DFT results

Task: estimate the HSE06+D3 result for C7H5P (Pc).
Answer: volume of the conventional unit cell 325.1 Å³ and number of atoms in the cell 26

Q: What does r2SCAN give for Ti₂NiPt (Pmm2, No. 25)?
A: The volume of the conventional unit cell is 58.12 Å³ and the number of atoms in the cell is 4.

Task: estimate the PBEsol result for FeSbO₄ (Cmmm, No. 65).
Answer: volume of the conventional unit cell 133.4 Å³ and number of formula units Z 2

Q: What does PET-OMAD-S+D3(BJ) (machine-learned potential) give for BeZn4Se3Te2 (Imm2)?
A: The volume of the conventional unit cell is 451.9 Å³ and the number of formula units Z is 2.

Task: estimate the PBEsol result for Ta₅Hg (P4/mmm, No. 123).
Answer: volume of the conventional unit cell 108.9 Å³ and number of formula units Z 1

Q: What does vdW-DF give for ZnHg₃S₄ (P4̄3m, No. 215)?
A: The volume of the conventional unit cell is 213.1 Å³ and the number of atoms in the cell is 8.

Q: What does r2SCAN+rVV10 give for Rb3Ac2UTe6 (C2/m)?
A: The volume of the conventional unit cell is 1001 Å³ and the number of formula units Z is 2.

Task: estimate the PBE+D3(BJ) result for W₂S₃Te (Pmc2₁, No. 26).
Answer: volume of the conventional unit cell 230.9 Å³, number of formula units Z 2 and volume per atom 19.24 Å³

Task: estimate the r2SCAN+rVV10 result for MgZn₃O₄ (R3m, No. 160).
Answer: volume of the conventional unit cell (hexagonal axes) 281.8 Å³ and number of formula units Z 3

Task: estimate the LDA result for LiNbO2 (P63/mmc).
Answer: volume of the conventional unit cell (Z = 2) 72.99 Å³

Task: estimate the LDA result for layered perovskite K₂SrTa₂O₇.
Answer: volume of the conventional unit cell 328.3 Å³ and number of formula units Z 2

Q: What does r2SCAN+U give for NiFeOF3 (P-421m)?
A: The volume of the conventional unit cell (24 atoms) is 266.2 Å³.

Q: What does r2SCAN give for Rb2Mn3O4 (C2/c)?
A: The volume of the conventional unit cell is 568.8 Å³ and the number of formula units Z is 4.

Q: What does PBEsol give for V₆PtGa (Pm3̄, No. 200)?
A: The volume of the conventional unit cell is 106.4 Å³ and the number of atoms in the cell is 8.

Task: estimate the r2SCAN result for Li7VO6 (R3).
Answer: volume of the conventional unit cell (hexagonal axes, Z = 3) 356.6 Å³

Task: estimate the r2SCAN result for ScPdAgZn (Imm2, No. 44).
Answer: volume of the conventional unit cell (Z = 2) 132.5 Å³